Within r²SCAN+rVV10, tetragonal SnBa2Te2F2 [P-4m2] is found to have an EFG tensor eigenvalue V_zz for Te of -19.4 ×10²¹ V/m² and an electric field gradient asymmetry η at the tellurium nucleus of 0.16.
Within r2SCAN meta-GGA, trigonal Al8Hf3Sc [P3m1] is found to have an EFG tensor eigenvalue V_zz for Sc of -0.91 ×10²¹ V/m², an electric field gradient asymmetry η at the scandium nucleus of 0.00, a Sc quadrupolar coupling magnitude of 4.87 MHz and a highest pure quadrupole resonance frequency of scandium of 1.04 MHz.
tetragonal BiSr4As2 [I-42d] was studied in r²SCAN+rVV10, where its EFG tensor eigenvalue V_zz for Sr equals -2.74 ×10²¹ V/m², its electric field gradient asymmetry η at the strontium nucleus equals 0.78, its Sr quadrupolar coupling magnitude equals 20.2 MHz, its highest pure quadrupole resonance frequency of strontium equals 3.19 MHz, its EFG tensor eigenvalue V_zz for Bi equals 10.7 ×10²¹ V/m² and its electric field gradient asymmetry η at the bismuth nucleus equals 0.00.
trigonal Bi4GeTe6S [P-3m1] was studied in r²SCAN+rVV10, where its EFG tensor eigenvalue V_zz for Ge equals 0.62 ×10²¹ V/m², its electric field gradient asymmetry η at the germanium nucleus equals 0.00, its Ge quadrupolar coupling magnitude equals 2.93 MHz, its highest pure quadrupole resonance frequency of germanium equals 0.488 MHz, its EFG tensor eigenvalue V_zz for S equals -0.34 ×10²¹ V/m² and its electric field gradient asymmetry η at the sulfur nucleus equals 0.00.